Computed values

MnCoGe (space group P63/mmc) by LDA → unit cell volume (Z = 2) 67.68 Å³, volume per atom 11.28 Å³
BaCuF6Sn (space group C2) by r2SCAN → unit cell volume 324.0 Å³, number of atoms in the cell 18, volume per atom 18.00 Å³
Mg2STe (space group P3m1) by SevenNet-l3i5+D3(BJ) (machine-learned potential) → unit cell volume 108.9 Å³, number of formula units Z 1
Li2MgGeSe4 (space group I-4) by HSEsol → unit cell volume 381.0 Å³, number of formula units Z 2
AlScSi2 (space group P-3m1) by PBEsol → unit cell volume (8 atoms) 139.4 Å³, volume per atom 17.42 Å³
K2CuBi (space group Cmcm) by r²SCAN+rVV10 → unit cell volume 530.1 Å³, number of atoms in the cell 16
Ge4TiW (space group P4/mmm) by PBEsol → unit cell volume (Z = 1) 91.14 Å³
CaPtO3 (space group P63mc) by r2SCAN → unit cell volume 141.9 Å³, number of atoms in the cell 10
BaO6SnSrTi (space group Pmmm) by PBEsol → unit cell volume 129.5 Å³, number of formula units Z 1
SeZn by r²SCAN+rVV10 → unit cell volume 179.4 Å³, number of formula units Z 4, volume per atom 22.43 Å³
MnW3 (space group Cmmm) by PBEsol → unit cell volume 116.8 Å³, number of atoms in the cell 8, volume per atom 14.60 Å³
Al2Lu2NSc4 (space group I4/mmm) by PBEsol → unit cell volume 355.0 Å³, number of formula units Z 2
BaOPbTe (space group C2/m) by r²SCAN+rVV10 → unit cell volume 519.8 Å³, number of formula units Z 4, volume per atom 32.49 Å³
Al2As3Ga2Sb (space group Pmm2) by LDA → unit cell volume 189.5 Å³, number of formula units Z 1
Bi2GaTl (space group P4/mmm) by PBE → unit cell volume 118.6 Å³, number of formula units Z 1
Sb4Sc5Se (space group Immm) by r2SCAN → unit cell volume (Z = 2) 489.0 Å³
CuPt-ordered AsIn2P (space group R3m) by SevenNet-l3i5 (machine-learned potential) → unit cell volume (hexagonal axes, 12 atoms) 336.4 Å³, volume per atom 28.03 Å³
HfO6TaV2 (space group R3) by MACE-MPA-0 (machine-learned potential) (remark: not the ground state) → unit cell volume (hexagonal axes) 357.8 Å³, number of atoms in the cell 30, volume per atom 11.93 Å³
NaO3 (space group P21) by r2SCAN → unit cell volume 103.8 Å³, number of atoms in the cell 8
Al2CuTi3 (space group P2/m) by EAM (force field) → unit cell volume 197.6 Å³, number of formula units Z 2
Ag2Au3In2Sn3 (space group C2/m) by PET-OMat-S (machine-learned potential) → unit cell volume 481.2 Å³, number of formula units Z 2, volume per atom 24.06 Å³
CrO6W (space group P4/n) by PBE → unit cell volume (Z = 2) 227.1 Å³
Co6TaW3 (space group P1) by PBEsol → unit cell volume 124.0 Å³, number of atoms in the cell 10, volume per atom 12.40 Å³
Br3Cl3Cs2Pb2 (space group Pmm2) by r2SCAN → unit cell volume (10 atoms) 392.5 Å³, volume per atom 39.25 Å³
FPRaZn (space group P4/nmm) by r2SCAN → unit cell volume 173.0 Å³, number of formula units Z 2
Cu6As (space group P63/m) by r2SCAN → unit cell volume (Z = 2) 170.5 Å³, volume per atom 12.18 Å³
ZnInF5·7H2O (space group P-1) by r²SCAN+rVV10 → unit cell volume 496.7 Å³, number of atoms in the cell 56
HgTe (space group P-3m1) by r²SCAN+D3(BJ) → unit cell volume 137.1 Å³, number of atoms in the cell 4, volume per atom 34.27 Å³
AsGaInSb (space group P3m1) by PBEsol → unit cell volume 113.6 Å³, number of formula units Z 1
F6PtZn (space group R-3) by r2SCAN → unit cell volume (hexagonal axes, Z = 3) 295.2 Å³, volume per atom 12.30 Å³
Al2InO6Ti (space group P1) by r²SCAN+U → unit cell volume (10 atoms) 99.20 Å³
BaNa2Te (space group I4/mmm) by r²SCAN+rVV10 → unit cell volume 996.7 Å³, number of atoms in the cell 24